DFT results

Task: estimate the r2SCAN + SOC result for CdGa4As4S (R3m, rhombohedral) (remark: The undoped crystal's own electrons and holes change the coefficient by 10 μV/K or more up to 10¹⁸ per cm³ at 900 K, and the second set's often at heavier doping and lower temperature too. Those values hang on the gap, and on giving electrons and holes the same relaxation time. r2SCAN usually makes a gap too narrow. HSE06 gives these bands a gap of 1.17 eV).
Answer: undoped conductivity over relaxation time (a, 600 K) 0.0016 ×10¹⁸ per Ω m s, undoped conductivity over relaxation time (a, 900 K) 0.035 ×10¹⁸ per Ω m s, undoped conductivity over relaxation time (c, 600 K) 0.0011 ×10¹⁸ per Ω m s and undoped conductivity over relaxation time (c, 900 K) 0.024 ×10¹⁸ per Ω m s

Q: What does r2SCAN + SOC give for CuAlOSe (P4/nmm, tetragonal) (remark: The undoped crystal's own electrons and holes change the coefficient by 10 μV/K or more up to 10²¹ per cm³ at 300 K, up to 10²¹ at 600 K and up to 10²¹ at 900 K, and the second set's often at heavier doping and lower temperature too. Those values hang on the overlap, and on giving electrons and holes the same relaxation time. r2SCAN can close a real gap. HSE06 gives these bands no gap)?
A: The undoped conductivity over relaxation time (300 K) is 78 ×10¹⁸ per Ω m s, the undoped conductivity over relaxation time (600 K) is 85 ×10¹⁸ per Ω m s and the undoped conductivity over relaxation time (900 K) is 92 ×10¹⁸ per Ω m s.

Q: What does r2SCAN + SOC give for Bi8Te9 (R-3m, rhombohedral) (remark: The undoped crystal's own electrons and holes change the coefficient by 10 μV/K or more up to 10²⁰ per cm³ at 300 K, up to 10²⁰ at 600 K and up to 10²⁰ at 900 K, and the second set's often at heavier doping and lower temperature too. Those values, of which some even have their sign reversed, hang on the overlap, and on giving electrons and holes the same relaxation time. r2SCAN can close a real gap. HSE06 gives these bands no gap)?
A: The undoped conductivity over relaxation time (a, 300 K) is 13 ×10¹⁸ per Ω m s, the undoped conductivity over relaxation time (a, 600 K) is 16 ×10¹⁸ per Ω m s and the undoped conductivity over relaxation time (a, 900 K) is 18 ×10¹⁸ per Ω m s.

Task: estimate the HSE06 + SOC result for Cu2CdGeTe2S2 (Fmm2, orthorhombic).
Answer: undoped conductivity over relaxation time (600 K) 0.0036 ×10¹⁸ per Ω m s and undoped conductivity over relaxation time (900 K) 0.078 ×10¹⁸ per Ω m s

Task: estimate the r2SCAN + SOC result for HgCdTe2 (Cm, monoclinic) (remark: The undoped crystal's own electrons and holes change the coefficient by 10 μV/K or more up to 10¹⁸ per cm³ at 300 K, up to 10¹⁹ at 600 K and up to 10²⁰ at 900 K, and the second set's often at heavier doping and lower temperature too. Those values, of which some even have their sign reversed, hang on the gap, and on giving electrons and holes the same relaxation time. r2SCAN usually makes a gap too narrow. HSE06 gives these bands a gap of 0.45 eV).
Answer: undoped conductivity over relaxation time (best conducting, 300 K) 0.095 ×10¹⁸ per Ω m s, undoped conductivity over relaxation time (best conducting, 600 K) 0.59 ×10¹⁸ per Ω m s, undoped conductivity over relaxation time (best conducting, 900 K) 1.4 ×10¹⁸ per Ω m s, undoped conductivity over relaxation time (second, 300 K) 0.094 ×10¹⁸ per Ω m s, undoped conductivity over relaxation time (second, 600 K) 0.58 ×10¹⁸ per Ω m s and undoped conductivity over relaxation time (second, 900 K) 1.3 ×10¹⁸ per Ω m s

Task: estimate the HSE06 + SOC result for TaN (P-62m).
Answer: undoped conductivity over relaxation time (300 K) 220 ×10¹⁸ per Ω m s, undoped conductivity over relaxation time (600 K) 220 ×10¹⁸ per Ω m s and undoped conductivity over relaxation time (900 K) 220 ×10¹⁸ per Ω m s

Q: What does r2SCAN + SOC give for Pd3S (Cmcm, orthorhombic) (remark: The undoped crystal's own electrons and holes change the coefficient by 10 μV/K or more up to 10²¹ per cm³ at 300 K, up to 10²¹ at 600 K and up to 10²¹ at 900 K, and the second set's often at heavier doping and lower temperature too. Those values, of which some even have their sign reversed, hang on the overlap, and on giving electrons and holes the same relaxation time. r2SCAN can close a real gap. HSE06 gives these bands no gap)?
A: The undoped conductivity over relaxation time (300 K) is 140 ×10¹⁸ per Ω m s, the undoped conductivity over relaxation time (600 K) is 150 ×10¹⁸ per Ω m s and the undoped conductivity over relaxation time (900 K) is 160 ×10¹⁸ per Ω m s.

Task: estimate the r2SCAN + SOC result for Y2CdGe2 (P4/mbm) (remark: The undoped crystal's own electrons and holes change the coefficient by 10 μV/K or more up to 10²¹ per cm³ at 300 K, up to 10²¹ at 600 K and up to 10²¹ at 900 K, and the second set's often at heavier doping and lower temperature too. Those values, of which some even have their sign reversed, hang on the overlap, and on giving electrons and holes the same relaxation time. r2SCAN can close a real gap. HSE06 gives these bands no gap).
Answer: undoped conductivity over relaxation time (300 K) 170 ×10¹⁸ per Ω m s, undoped conductivity over relaxation time (600 K) 170 ×10¹⁸ per Ω m s and undoped conductivity over relaxation time (900 K) 170 ×10¹⁸ per Ω m s

Q: What does r2SCAN + SOC give for TlBSe3 (Cc) (remark: The undoped crystal's own electrons and holes change the coefficient by 10 μV/K or more up to 10¹⁸ per cm³ at 900 K, and the second set's often at heavier doping and lower temperature too. Those values hang on the gap, and on giving electrons and holes the same relaxation time. r2SCAN usually makes a gap too narrow. HSE06 gives these bands a gap of 1.56 eV)?
A: The undoped conductivity over relaxation time (600 K) is 0.00018 ×10¹⁸ per Ω m s and the undoped conductivity over relaxation time (900 K) is 0.010 ×10¹⁸ per Ω m s.

Q: What does r2SCAN + SOC give for AgCuHgSiS4 (I-4, tetragonal) (remark: The undoped crystal's own electrons and holes change the coefficient by 10 μV/K or more up to 10¹⁸ per cm³ at 600 K and up to 10¹⁹ at 900 K, and the second set's often at heavier doping and lower temperature too. Those values, of which some even have their sign reversed, hang on the gap, and on giving electrons and holes the same relaxation time. r2SCAN usually makes a gap too narrow. HSE06 gives these bands a gap of 1.45 eV)?
A: The undoped conductivity over relaxation time (600 K) is 0.021 ×10¹⁸ per Ω m s and the undoped conductivity over relaxation time (900 K) is 0.28 ×10¹⁸ per Ω m s.

Q: What does r2SCAN + SOC give for CaRu2As2 (I4/mmm, tetragonal) (remark: The undoped crystal's own electrons and holes change the coefficient by 10 μV/K or more up to 10²¹ per cm³ at 300 K, up to 10²¹ at 600 K and up to 10²¹ at 900 K, and the second set's often at heavier doping and lower temperature too. Those values, of which some even have their sign reversed, hang on the overlap, and on giving electrons and holes the same relaxation time. r2SCAN can close a real gap. HSE06 gives these bands no gap)?
A: The undoped conductivity over relaxation time (300 K) is 300 ×10¹⁸ per Ω m s, the undoped conductivity over relaxation time (600 K) is 300 ×10¹⁸ per Ω m s and the undoped conductivity over relaxation time (900 K) is 300 ×10¹⁸ per Ω m s.

Task: estimate the HSE06 + SOC result for In4As3P (Pmm2, orthorhombic).
Answer: undoped conductivity over relaxation time (a, 600 K) 0.0095 ×10¹⁸ per Ω m s, undoped conductivity over relaxation time (a, 900 K) 0.12 ×10¹⁸ per Ω m s, undoped conductivity over relaxation time (c, 600 K) 0.0091 ×10¹⁸ per Ω m s and undoped conductivity over relaxation time (c, 900 K) 0.11 ×10¹⁸ per Ω m s

Q: What does r2SCAN + SOC give for Ca3Al2Si2 (Immm, orthorhombic) (remark: The undoped crystal's own electrons and holes change the coefficient by 10 μV/K or more up to 10²¹ per cm³ at 300 K, up to 10²¹ at 600 K and up to 10²¹ at 900 K, and the second set's often at heavier doping and lower temperature too. Those values, of which some even have their sign reversed, hang on the overlap, and on giving electrons and holes the same relaxation time. r2SCAN can close a real gap. HSE06 gives these bands no gap)?
A: The undoped conductivity over relaxation time (c, 300 K) is 18 ×10¹⁸ per Ω m s, the undoped conductivity over relaxation time (c, 600 K) is 18 ×10¹⁸ per Ω m s and the undoped conductivity over relaxation time (c, 900 K) is 18 ×10¹⁸ per Ω m s.

Q: What does r2SCAN + SOC give for CdZn3O4 (Pmn21) (remark: The undoped crystal's own electrons and holes change the coefficient by 10 μV/K or more up to 10¹⁹ per cm³ at 900 K, and the second set's often at heavier doping and lower temperature too. Those values, of which some even have their sign reversed, hang on the gap, and on giving electrons and holes the same relaxation time. r2SCAN usually makes a gap too narrow. HSE06 gives these bands a gap of 1.98 eV)?
A: The undoped conductivity over relaxation time (a, 600 K) is 0.0036 ×10¹⁸ per Ω m s, the undoped conductivity over relaxation time (a, 900 K) is 0.081 ×10¹⁸ per Ω m s, the undoped conductivity over relaxation time (b, 600 K) is 0.0035 ×10¹⁸ per Ω m s, the undoped conductivity over relaxation time (b, 900 K) is 0.080 ×10¹⁸ per Ω m s, the undoped conductivity over relaxation time (c, 600 K) is 0.0034 ×10¹⁸ per Ω m s and the undoped conductivity over relaxation time (c, 900 K) is 0.078 ×10¹⁸ per Ω m s.

Q: What does HSE06 + SOC give for Cd2TeSe (R3m)?
A: The undoped conductivity over relaxation time (a, 600 K) is 0.0015 ×10¹⁸ per Ω m s, the undoped conductivity over relaxation time (a, 900 K) is 0.034 ×10¹⁸ per Ω m s, the undoped conductivity over relaxation time (c, 600 K) is 0.0011 ×10¹⁸ per Ω m s and the undoped conductivity over relaxation time (c, 900 K) is 0.026 ×10¹⁸ per Ω m s.

Task: estimate the HSE06 + SOC result for MgHgTe2 (R3m, rhombohedral).
Answer: undoped conductivity over relaxation time (600 K) 0.0021 ×10¹⁸ per Ω m s and undoped conductivity over relaxation time (900 K) 0.043 ×10¹⁸ per Ω m s

Task: estimate the HSE06 + SOC result for HfGa2 (I41/amd).
Answer: undoped conductivity over relaxation time (300 K) 370 ×10¹⁸ per Ω m s, undoped conductivity over relaxation time (600 K) 370 ×10¹⁸ per Ω m s and undoped conductivity over relaxation time (900 K) 370 ×10¹⁸ per Ω m s

Q: What does r2SCAN + SOC give for TaSiAs (P4/nmm, tetragonal) (remark: The undoped crystal's own electrons and holes change the coefficient by 10 μV/K or more up to 10²¹ per cm³ at 300 K, up to 10²¹ at 600 K and up to 10²¹ at 900 K, and the second set's often at heavier doping and lower temperature too. Those values hang on the overlap, and on giving electrons and holes the same relaxation time. r2SCAN can close a real gap. HSE06 gives these bands no gap)?
A: The undoped conductivity over relaxation time (300 K) is 100 ×10¹⁸ per Ω m s, the undoped conductivity over relaxation time (600 K) is 110 ×10¹⁸ per Ω m s and the undoped conductivity over relaxation time (900 K) is 120 ×10¹⁸ per Ω m s.

Q: What does HSE06 + SOC give for palladium bromide (C2/c, monoclinic)?
A: The undoped conductivity over relaxation time (best conducting, 900 K) is 0.00016 ×10¹⁸ per Ω m s, the undoped conductivity over relaxation time (second, 900 K) is 9.5e-05 ×10¹⁸ per Ω m s and the undoped conductivity over relaxation time (third, 900 K) is 5.8e-05 ×10¹⁸ per Ω m s.

Task: estimate the HSE06 + SOC result for Ba2Ag2AsP (P-6m2, hexagonal).
Answer: undoped conductivity over relaxation time (a, 600 K) 0.0067 ×10¹⁸ per Ω m s, undoped conductivity over relaxation time (a, 900 K) 0.15 ×10¹⁸ per Ω m s, undoped conductivity over relaxation time (c, 600 K) 0.0014 ×10¹⁸ per Ω m s and undoped conductivity over relaxation time (c, 900 K) 0.028 ×10¹⁸ per Ω m s

Task: estimate the HSE06 + SOC result for Ag2SnSe2S (Cmc2_1, orthorhombic).
Answer: undoped conductivity over relaxation time (600 K) 0.0025 ×10¹⁸ per Ω m s and undoped conductivity over relaxation time (900 K) 0.059 ×10¹⁸ per Ω m s

Task: estimate the HSE06 + SOC result for MoS2 (P-6m2).
Answer: undoped conductivity over relaxation time (900 K) 0.00020 ×10¹⁸ per Ω m s

Q: What does HSE06 + SOC give for AgZn2GaTe4 (I-42m)?
A: The undoped conductivity over relaxation time (a, 900 K) is 0.00034 ×10¹⁸ per Ω m s and the undoped conductivity over relaxation time (c, 900 K) is 0.00034 ×10¹⁸ per Ω m s.

Task: estimate the r2SCAN + SOC result for Sc2TeSe2 (Immm, orthorhombic) (remark: The undoped crystal's own electrons and holes change the coefficient by 10 μV/K or more up to 10¹⁸ per cm³ at 900 K, and the second set's often at heavier doping and lower temperature too. Those values hang on the gap, and on giving electrons and holes the same relaxation time. r2SCAN usually makes a gap too narrow. HSE06 gives these bands a gap of 1.16 eV).
Answer: undoped conductivity over relaxation time (a, 600 K) 0.0042 ×10¹⁸ per Ω m s, undoped conductivity over relaxation time (a, 900 K) 0.091 ×10¹⁸ per Ω m s, undoped conductivity over relaxation time (b, 600 K) 0.0023 ×10¹⁸ per Ω m s, undoped conductivity over relaxation time (b, 900 K) 0.053 ×10¹⁸ per Ω m s, undoped conductivity over relaxation time (c, 600 K) 0.0025 ×10¹⁸ per Ω m s and undoped conductivity over relaxation time (c, 900 K) 0.061 ×10¹⁸ per Ω m s

Task: estimate the r2SCAN + SOC result for cubic BaSnO3 (Pm-3m).
Answer: undoped conductivity over relaxation time (900 K) 0.00090 ×10¹⁸ per Ω m s

Q: What does HSE06 + SOC give for tetragonal platinum(II) sulfide?
A: The undoped conductivity over relaxation time (a, 900 K) is 0.0011 ×10¹⁸ per Ω m s and the undoped conductivity over relaxation time (c, 900 K) is 0.0013 ×10¹⁸ per Ω m s.

Task: estimate the r2SCAN + SOC result for ReTe2 (P-1) (remark: The undoped crystal's own electrons and holes change the coefficient by 10 μV/K or more up to 10¹⁹ per cm³ at 600 K and up to 10²⁰ at 900 K, and the second set's often at heavier doping and lower temperature too. Those values hang on the gap, and on giving electrons and holes the same relaxation time. r2SCAN usually makes a gap too narrow. HSE06 gives these bands a gap of 0.81 eV).
Answer: undoped conductivity over relaxation time (best conducting, 300 K) 0.00033 ×10¹⁸ per Ω m s, undoped conductivity over relaxation time (best conducting, 600 K) 0.11 ×10¹⁸ per Ω m s, undoped conductivity over relaxation time (best conducting, 900 K) 0.87 ×10¹⁸ per Ω m s, undoped conductivity over relaxation time (second, 300 K) 0.00024 ×10¹⁸ per Ω m s, undoped conductivity over relaxation time (second, 600 K) 0.072 ×10¹⁸ per Ω m s and undoped conductivity over relaxation time (second, 900 K) 0.58 ×10¹⁸ per Ω m s

Q: What does r2SCAN + SOC give for Ge2Sb2S5 (P-3m1) (remark: The undoped crystal's own electrons and holes change the coefficient by 10 μV/K or more up to 10²⁰ per cm³ at 300 K, up to 10²⁰ at 600 K and up to 10²¹ at 900 K, and the second set's often at heavier doping and lower temperature too. Those values, of which some even have their sign reversed, hang on the overlap, and on giving electrons and holes the same relaxation time. r2SCAN can close a real gap. HSE06 gives these bands a gap of 0.07 eV)?
A: The undoped conductivity over relaxation time (300 K) is 9.1 ×10¹⁸ per Ω m s, the undoped conductivity over relaxation time (600 K) is 13 ×10¹⁸ per Ω m s and the undoped conductivity over relaxation time (900 K) is 17 ×10¹⁸ per Ω m s.

Task: estimate the r2SCAN + SOC result for YCu2ScTe4 (P2/m, monoclinic) (remark: The undoped crystal's own electrons and holes change the coefficient by 10 μV/K or more up to 10¹⁸ per cm³ at 300 K, up to 10¹⁹ at 600 K and up to 10²⁰ at 900 K, and the second set's often at heavier doping and lower temperature too. Those values hang on the gap, and on giving electrons and holes the same relaxation time. r2SCAN usually makes a gap too narrow. HSE06 gives these bands a gap of 0.49 eV).
Answer: undoped conductivity over relaxation time (best conducting, 300 K) 0.12 ×10¹⁸ per Ω m s, undoped conductivity over relaxation time (best conducting, 600 K) 1.1 ×10¹⁸ per Ω m s, undoped conductivity over relaxation time (best conducting, 900 K) 2.8 ×10¹⁸ per Ω m s, undoped conductivity over relaxation time (second, 300 K) 0.049 ×10¹⁸ per Ω m s, undoped conductivity over relaxation time (second, 600 K) 0.52 ×10¹⁸ per Ω m s and undoped conductivity over relaxation time (second, 900 K) 1.6 ×10¹⁸ per Ω m s

Q: What does HSE06 + SOC give for LaCoAl4 (Pmma, orthorhombic)?
A: The undoped conductivity over relaxation time (a, 300 K) is 53 ×10¹⁸ per Ω m s, the undoped conductivity over relaxation time (a, 600 K) is 62 ×10¹⁸ per Ω m s, the undoped conductivity over relaxation time (a, 900 K) is 72 ×10¹⁸ per Ω m s, the undoped conductivity over relaxation time (b, 300 K) is 44 ×10¹⁸ per Ω m s, the undoped conductivity over relaxation time (b, 600 K) is 50 ×10¹⁸ per Ω m s and the undoped conductivity over relaxation time (b, 900 K) is 59 ×10¹⁸ per Ω m s.

Q: What does r2SCAN + SOC give for K2SnAs2S6 (P-3, trigonal)?
A: The undoped conductivity over relaxation time (900 K) is 0.0017 ×10¹⁸ per Ω m s.

Q: What does r2SCAN + SOC give for InSbS3 (Pnma, orthorhombic)?
A: The undoped conductivity over relaxation time (a, 900 K) is 0.00018 ×10¹⁸ per Ω m s, the undoped conductivity over relaxation time (b, 900 K) is 0.0011 ×10¹⁸ per Ω m s and the undoped conductivity over relaxation time (c, 900 K) is 0.00033 ×10¹⁸ per Ω m s.